Simulation summary

r2SCAN with spin–orbit coupling run on Cl8GeRb6 (space group R-3) finished: valence spin splitting = 0.00 meV, valence spin splitting coefficient α = 0.00 eV Å, conduction split off energy = 0.17 eV, conduction spin splitting = 0.00 meV, conduction spin splitting coefficient α = 0.00 eV Å
r2SCAN with spin–orbit coupling run on B3CsF12Pb (space group Cm) finished: valence spin splitting = 3 meV, conduction spin splitting = 47 meV, conduction spin splitting coefficient α = 0.21 eV Å
r2SCAN with spin–orbit coupling run on NaNbS2 (space group P6_3/mmc) finished: valence spin splitting = 0.00 meV, valence spin splitting coefficient α = 0.00 eV Å, conduction spin splitting = 0.00 meV, conduction spin splitting coefficient α = 0.00 eV Å
r2SCAN with spin–orbit coupling run on LiVN2 (space group Pna21) finished: valence spin splitting = 0.00 meV, conduction spin splitting = 3 meV
r2SCAN with spin–orbit coupling run on SrP2O6 (space group P21) finished: valence spin splitting = 0.00 meV, conduction spin splitting = 0.00 meV
r2SCAN with spin–orbit coupling run on Rb3NaAu2Bi2 (space group Pm) finished: valence spin splitting = 140 meV, valence spin splitting coefficient α = 0.80 eV Å, conduction spin splitting = 70 meV, conduction spin splitting coefficient α = 1.2 eV Å
r2SCAN with spin–orbit coupling run on KTl2BrF2 (space group P21/m) finished: valence spin splitting = 0.00 meV, valence spin splitting coefficient α = 0.00 eV Å, conduction spin splitting = 0.00 meV, conduction spin splitting coefficient α = 0.00 eV Å
r2SCAN with spin–orbit coupling run on C4H12Si (space group Pnma) finished: valence spin splitting = 0.00 meV, valence spin splitting coefficient α = 0.00 eV Å, conduction spin splitting = 0.00 meV, conduction spin splitting coefficient α = 0.00 eV Å
r2SCAN with spin–orbit coupling run on BaP2 (space group Pc) finished: valence spin splitting = 0.00 meV, conduction spin splitting = 0.00 meV
r2SCAN with spin–orbit coupling run on BeBr4Ge (space group Cmcm) finished: valence spin splitting = 0.00 meV, valence spin splitting coefficient α = 0.00 eV Å, conduction spin splitting = 0.00 meV, conduction spin splitting coefficient α = 0.00 eV Å
r2SCAN with spin–orbit coupling run on CuScSe2 (space group Pnma) finished: valence spin splitting = 0.00 meV, valence spin splitting coefficient α = 0.00 eV Å, conduction spin splitting = 0.00 meV, conduction spin splitting coefficient α = 0.00 eV Å
r2SCAN with spin–orbit coupling run on Tl2CdI2Cl2 (space group I4/mmm) finished: valence spin splitting = 0.00 meV, valence spin splitting coefficient α = 0.00 eV Å, conduction spin splitting = 0.00 meV, conduction spin splitting coefficient α = 0.00 eV Å